Simulation summary

formula; symmetry; theory; remark; result
xenotime YPO4; I4_1/amd; r2SCAN; -; "volume of the conventional unit cell (Z = 4) 287.3 Å³; volume per atom 11.97 Å³"
Al8Co2Fe3; I-43m; PBE; -; "volume of the conventional unit cell 679.6 Å³; number of formula units Z 4; volume per atom 13.07 Å³"
Ti2HfS4Se2; P-3m1; rVV10; -; volume of the conventional unit cell (Z = 1) 195.3 Å³
ZrTiO4; P2_1/c; PBE; -; "volume of the conventional unit cell 141.5 Å³; number of atoms in the cell 12"
MnCrVGe; F-43m; r2SCAN; doubtful; volume of the conventional unit cell (16 atoms) 198.0 Å³
V3CP; Cmcm; r2SCAN; -; "volume of the conventional unit cell 223.8 Å³; number of atoms in the cell 20"
Al2Ga2In2PN5; C2; r2SCAN; -; "volume of the conventional unit cell 654.3 Å³; number of formula units Z 4"
ZnHgNCl; P3m1; LDA; -; "volume of the conventional unit cell 77.98 Å³; number of formula units Z 1"
Ge3Sn; P63mc; SevenNet-l3i5 (machine-learned potential); -; "volume of the conventional unit cell 211.5 Å³; number of formula units Z 2"
ZrMoN; Pmn21; PET-OMAD-S (machine-learned potential); -; "volume of the conventional unit cell 80.73 Å³; number of atoms in the cell 6"
Al5P2As3; Cm; PBEsol; -; volume of the conventional unit cell (20 atoms) 437.9 Å³
FeMn2Ru6Nb3; Immm; r2SCAN; -; "volume of the conventional unit cell 352.9 Å³; number of formula units Z 2"
RbHoO2; R-3m; r2SCAN; -; "volume of the conventional unit cell (hexagonal axes, Z = 3) 201.7 Å³; volume per atom 16.81 Å³"
CdSnSe2; P4/mmm; PBEsol+D3(BJ); -; "volume of the conventional unit cell (Z = 1) 92.72 Å³; volume per atom 23.18 Å³"
Ru2Nb3Ta3; I4mm; PBEsol; -; "volume of the conventional unit cell 264.0 Å³; number of atoms in the cell 16; volume per atom 16.50 Å³"
TlAlPo2; I4/mcm; PBEsol; -; "volume of the conventional unit cell 504.9 Å³; number of atoms in the cell 16"
InBSb2; P3m1; PET-OMAD-S (machine-learned potential); -; volume of the conventional unit cell (Z = 1) 100.1 Å³
Ni2Zr4S; C2/m; r2SCAN; -; "volume of the conventional unit cell 256.6 Å³; number of atoms in the cell 14; volume per atom 18.33 Å³"
WMnSr2O6; P2_1/c; HSE06; not the ground state; "volume of the conventional unit cell 258.3 Å³; number of atoms in the cell 20"
Ba11Cd8Bi14; C2/m; r2SCAN; -; "volume of the conventional unit cell (66 atoms) 2435 Å³; volume per atom 36.90 Å³"
Zr8Mo4O48AsP7; P1; HSE06; -; volume of the conventional unit cell (Z = 1) 1085 Å³
Ru3NbTa2; P4/mmm; PET-OMAD-S (machine-learned potential); -; volume of the conventional unit cell (6 atoms) 93.39 Å³
La2I5Cl; Pm; r2SCAN+rVV10; -; "volume of the conventional unit cell 301.3 Å³; number of atoms in the cell 8"
langasite-type NbAl3Ca3Si2O14; -; HSE06; -; "volume of the conventional unit cell 273.5 Å³; number of formula units Z 1"
Ni5PtCu10; Cmmm; PBEsol; -; "volume of the conventional unit cell 360.8 Å³; number of atoms in the cell 32; volume per atom 11.28 Å³"
WO2Cl2·H2O; Pmn2_1; r2SCAN; -; volume of the conventional unit cell (16 atoms) 249.4 Å³
Er2AsO2; I4/mmm; PBEsol; -; "volume of the conventional unit cell 172.2 Å³; number of atoms in the cell 10"
AgFeO2; Cmcm; SevenNet-0 (machine-learned potential); doubtful; "volume of the conventional unit cell (Z = 4) 206.7 Å³; volume per atom 12.92 Å³"
LiPF6; R-3; PBEsol; doubtful; "volume of the conventional unit cell (hexagonal axes) 265.2 Å³; number of atoms in the cell 24"
Al3CuRu2; P4/mmm; PET-MAD-S 1.6 (machine-learned potential); -; "volume of the conventional unit cell 78.88 Å³; number of atoms in the cell 6"
RbIO3; Pmn2_1; HSE06; -; volume of the conventional unit cell (10 atoms) 192.3 Å³
PbSnGe2P2As2; Cm; PBEsol; -; "volume of the conventional unit cell 681.7 Å³; number of atoms in the cell 32"